CsNa$_{2}$TaO$_{4}$ (space group #185), temperature: 300; Boltzmann equation in PET-MAD, on a structure that the potential relaxed and DFT didn't; mean relative phonon linewidth at 300 K (BTE, machine-learning potential) 20.7 %